Computed values

crystal, space group, functional, remark, result
CaO₇Si₂V, "C2, no. 5", r²SCAN+U, -, closest Si–O contact distance 1.60 Å; closest V–O contact distance 1.85 Å; closest Ca–O contact distance 2.24 Å
Na2Ta2(P2O7)3, P63/m, r²SCAN, -, average QTAIM atomic volume of Na 8.3 Å^3; average QTAIM atomic volume of Ta 8.9 Å^3; average QTAIM atomic volume of P 2.9 Å^3; average QTAIM atomic volume of O 17.2 Å^3
Pt2Ag5, C2/m, vdW-DF2, doubtful: it includes the strain energy of another functional's geometry, formation energy per atom 0.10 eV/atom
calcium zinc oxide Ca₅ZnO₆, "C2/m, no. 12", r²SCAN, -, "Debye-averaged speed of sound 4.74 km/s; fastest elastic wave speed in any crystal direction 7.73 km/s; slowest speed of sound in any crystal direction 3.78 km/s; Zac (polycrystalline) 28.8 MRayl; Cahill–Watson–Pohl κL,min at T = 300 K 1.27 W m-1 K-1"